cubic Laves phase dysprosium dialuminide / DFT (r2SCAN) / shear modulus G: 67.2 GPa / modulus of elasticity: 160 GPa / Poisson's ratio (μ): 0.19 / density ρ: 5.99 g cm⁻³ / hydrostatic bulk modulus: 87.3 GPa / elastic anisotropy (universal index): 0.07 [experimental value: density = 5.965 g/cm³ (X-ray density)]
SiAs4Se8 (space group F-43m) / r2SCAN+rVV10 / shear modulus G: 8.0 GPa / modulus of elasticity: 22.5 GPa / Poisson's ratio (μ): 0.41 / density ρ: 4.91 g cm⁻³ / hydrostatic bulk modulus: 41.0 GPa / elastic anisotropy (universal index): 0.68
barium antimonate (BaSb2O6) (space group P-31m) / DFT (r2SCAN) / shear modulus G: 44 GPa / modulus of elasticity: 114 GPa
Ru5TaHf4 (space group P4/mmm) / DFT (r2SCAN) / shear modulus G: 98.7 GPa / modulus of elasticity: 257 GPa / Poisson's ratio (μ): 0.30 / density ρ: 14 g cm⁻³ / hydrostatic bulk modulus: 219 GPa / elastic anisotropy (universal index): 0.12
Ba3O2 (space group I4_1md) / r2SCAN+rVV10 / shear modulus G: 6.9 GPa / modulus of elasticity: 18.5 GPa / Poisson's ratio (μ): 0.34 / density ρ: 4.05 g cm⁻³ / hydrostatic bulk modulus: 19.7 GPa / elastic anisotropy (universal index): 1.5
ScLaSe3 (space group Pnma) / r2SCAN+rVV10 / shear modulus G: 37.5 GPa / modulus of elasticity: 95.7 GPa / Poisson's ratio (μ): 0.28 / density ρ: 5.74 g cm⁻³ / hydrostatic bulk modulus: 70.1 GPa / elastic anisotropy (universal index): 0.51
GaPt2Hf2Sb (space group I-42d) / DFT (r2SCAN) / shear modulus G: 67.4 GPa / modulus of elasticity: 176 GPa / Poisson's ratio (μ): 0.31 / density ρ: 12.7 g cm⁻³ / hydrostatic bulk modulus: 153 GPa / elastic anisotropy (universal index): 0.22
SbOCl (space group P21/c) / r2SCAN+rVV10 / shear modulus G: 14 GPa / modulus of elasticity: 36 GPa
Cu2CaO4 (space group I4_1/a) / DFT-PBEsol / shear modulus G: 56 GPa / modulus of elasticity: 146 GPa
Hf3GaN2 (space group P6_3/mmc) / DFT (r2SCAN) / shear modulus G: 125 GPa / modulus of elasticity: 307 GPa
Ni3Co (space group Pmm2) / DFT (r2SCAN) / shear modulus G: 86.0 GPa / modulus of elasticity: 229 GPa / Poisson's ratio (μ): 0.33 / density ρ: 9.23 g cm⁻³ / hydrostatic bulk modulus: 223 GPa / elastic anisotropy (universal index): 0.50
Al4Ga3Nb2 (space group C2/m) / DFT (r2SCAN) / shear modulus G: 67.9 GPa / modulus of elasticity: 171 GPa / Poisson's ratio (μ): 0.26 / density ρ: 5.80 g cm⁻³ / hydrostatic bulk modulus: 117 GPa / elastic anisotropy (universal index): 1.0
Cd3MgY2As2Se4 (space group Pm) / r2SCAN+rVV10 / shear modulus G: 18 GPa / modulus of elasticity: 49 GPa
CsMoO6P (space group Fddd) / DFT (r2SCAN) / shear modulus G: 26.6 GPa / modulus of elasticity: 67.8 GPa / Poisson's ratio (μ): 0.28 / density ρ: 4.16 g cm⁻³ / hydrostatic bulk modulus: 49.4 GPa / elastic anisotropy (universal index): 0.40
FeBa2O3Br (space group P4/nmm) / r2SCAN+U+rVV10 / shear modulus G: 35.2 GPa / modulus of elasticity: 88.0 GPa / Poisson's ratio (μ): 0.25 / density ρ: 5.85 g cm⁻³ / hydrostatic bulk modulus: 51.4 GPa / elastic anisotropy (universal index): 1.6
Cs8As2Se7 (space group P-1) / r2SCAN+rVV10 / shear modulus G: 5 GPa / modulus of elasticity: 13 GPa
SnFeZnO4 (space group P4_122) / r2SCAN+U / shear modulus G: 48.0 GPa / modulus of elasticity: 131 GPa / Poisson's ratio (μ): 0.36 / density ρ: 6.07 g cm⁻³ / hydrostatic bulk modulus: 157 GPa / elastic anisotropy (universal index): 1.6
RhPtCu2 (space group C2/m) / DFT (r2SCAN) / shear modulus G: 85.2 GPa / modulus of elasticity: 226 GPa / Poisson's ratio (μ): 0.33 / density ρ: 13.4 g cm⁻³ / hydrostatic bulk modulus: 215 GPa / elastic anisotropy (universal index): 0.78
Pd2Y3La2 (space group C2/m) / DFT (r2SCAN) / shear modulus G: 20.2 GPa / modulus of elasticity: 53.0 GPa / Poisson's ratio (μ): 0.31 / density ρ: 6.28 g cm⁻³ / hydrostatic bulk modulus: 47.5 GPa / elastic anisotropy (universal index): 0.17
Zr6NiP2 (space group P-62m) / DFT (r2SCAN) / shear modulus G: 74.5 GPa / modulus of elasticity: 189 GPa / Poisson's ratio (μ): 0.27 / density ρ: 6.60 g cm⁻³ / hydrostatic bulk modulus: 135 GPa / elastic anisotropy (universal index): 0.06
PdSbSe (space group P213) / DFT (r2SCAN) / shear modulus G: 35.2 GPa / modulus of elasticity: 93.6 GPa / Poisson's ratio (μ): 0.33 / density ρ: 7.82 g cm⁻³ / hydrostatic bulk modulus: 91.4 GPa / elastic anisotropy (universal index): 0.17 [experimental value: density = 8.09 g/cm³ (milotaite, calculated from X-ray cell)]
MoV4Ti (space group F-43m) / DFT (r2SCAN) / shear modulus G: 23.2 GPa / modulus of elasticity: 66.8 GPa / Poisson's ratio (μ): 0.44 / density ρ: 6.71 g cm⁻³ / hydrostatic bulk modulus: 194 GPa / elastic anisotropy (universal index): 0.11
Sr2SnGeN (space group P21/m) / r2SCAN+rVV10 / shear modulus G: 31.4 GPa / modulus of elasticity: 77.8 GPa / Poisson's ratio (μ): 0.24 / density ρ: 5.04 g cm⁻³ / hydrostatic bulk modulus: 48.9 GPa / elastic anisotropy (universal index): 0.49
Ga2Ca2NaN2H (space group I4/mmm) / DFT (r2SCAN) / shear modulus G: 47 GPa / modulus of elasticity: 114 GPa
RhCo5O8 (space group R-3m) / r2SCAN+U / shear modulus G: 81.2 GPa / modulus of elasticity: 216 GPa / Poisson's ratio (μ): 0.33 / density ρ: 6.33 g cm⁻³ / hydrostatic bulk modulus: 207 GPa / elastic anisotropy (universal index): 0.40
Sb3Se4 (space group C2/m) / r2SCAN+D4 / shear modulus G: 12 GPa / modulus of elasticity: 33 GPa
Ti6C2O (space group P42/mnm) / DFT (r2SCAN) / shear modulus G: 121 GPa / modulus of elasticity: 301 GPa
Yb3Ge5 (space group P-62m) / DFT (r2SCAN) / shear modulus G: 47.4 GPa / modulus of elasticity: 112 GPa / Poisson's ratio (μ): 0.18 / density ρ: 8.56 g cm⁻³ / hydrostatic bulk modulus: 58.6 GPa / elastic anisotropy (universal index): 0.03 [experimental value: density = 8.77 g/cm³ (Th3Pd5 type, X-ray diffraction)]
C6H6LiNO4 (space group P2_1/c) / r2SCAN+rVV10 / shear modulus G: 8.7 GPa / modulus of elasticity: 23.5 GPa / Poisson's ratio (μ): 0.34 / density ρ: 1.62 g cm⁻³ / hydrostatic bulk modulus: 22.7 GPa / elastic anisotropy (universal index): 1.3
Co3Tm2Si5 (space group C2/c) / DFT (r2SCAN) / shear modulus G: 94.6 GPa / modulus of elasticity: 236 GPa / Poisson's ratio (μ): 0.25 / density ρ: 7.63 g cm⁻³ / hydrostatic bulk modulus: 154 GPa / elastic anisotropy (universal index): 0.14
In2Au4MgBa (space group R-3m) / DFT (r2SCAN) / shear modulus G: 19.3 GPa / modulus of elasticity: 52.5 GPa / Poisson's ratio (μ): 0.36 / density ρ: 10.5 g cm⁻³ / hydrostatic bulk modulus: 59.9 GPa / elastic anisotropy (universal index): 1.4
Ni6H (space group P-3m1) / DFT (r2SCAN) / shear modulus G: 93 GPa / modulus of elasticity: 243 GPa